Calculated properties

K2HgNp3O12 in #12 / r2SCAN shifted to the HSE06 gap / long-wavelength refractive index 2.04 / clamped-ion dielectric permittivity ε(∞) 4.16 / real part of the complex refractive index at 589 nm 2.13 / optical birefringence (λ → ∞) 0.105 / Δn at 589 nm 0.158 / photon energy at which the direct absorption coefficient reaches 1 μm⁻¹ 3.46 eV
Na3PaPu3Se8 in #166 / r2SCAN+rVV10 / occupation n_6d per Pa atom 2.5 / occupation n_5f per Pa atom 1.8 / occupied Pa 5f band center relative to the valence band maximum -1.18 eV / occupation n_6d per Pu atom 2.0 / occupation n_5f per Pu atom 5.3 / occupied Pu 5f band center relative to the valence band maximum -1.21 eV
ZrRh4Pt7 in #2 / r2SCAN / V_zz(Zr) 2.23 ×10²¹ V/m² / η of the EFG at Zr 0.97 / magnitude of the Zr quadrupole coupling constant 9.48 MHz / highest zero-field quadrupole resonance frequency of the Zr nuclei 2.52 MHz
NbRuCu in #107 / PBEsol (remark: without LO-TO splitting) / ω_max(Γ) 241 cm⁻¹
Zr2FeH5 in P4/ncc / r2SCAN / electronic density of states at the Fermi level N(E_F) 0.20 per eV per atom
Ba7GeN6 in #60 / r2SCAN / E_above_hull 27 meV atom⁻¹ / cohesion energy 3.99 eV per atom / density 6.02 g/cm3
(0 0 1) ZnIn2Te3Se surface in #1, top layer half a plane of In, then 2 Te, from the bulk band edges / HSE06 / surface ionization potential 5.2 eV
Ti5InSb2 in I4/mcm / r2SCAN / electronic density of states at the Fermi level N(E_F) 0.69 per eV per atom
TaCu4Au5 in P4/mmm / r2SCAN / interband part of Im ε(ω) at a photon energy of 0.5 eV 118 / interband part of Im ε(ω) at a photon energy of 0.75 eV 68 / interband part of Im ε(ω) at a photon energy of 1 eV 45 / interband part of Im ε(ω) at a photon energy of 1.25 eV 20 / interband part of Im ε(ω) at a photon energy of 1.5 eV 11 / interband part of Im ε(ω) at a photon energy of 2 eV 10
a-Zr0.52Pb0.48O1.52 / r2SCAN with HSE06's shift (remark: a learned potential made the glass) / computed Tauc band gap 3.303 eV / RI at 633 nm 2.286
Y12Al7Ge in I4/mcm / r2SCAN / log-log slope of magnetic moment versus volume 1.00 / inverse volume compressibility 61.6 GPa
P213 PtAl(100)/P2/c ZnWO4(010) / r2SCAN+rVV10 with HSE06 band edges (remark: this method failed a lab check: a barrier's change between two metals on one substrate) / Schottky barrier Φ_n 0.34 eV / Schottky barrier Φ_p 4.01 eV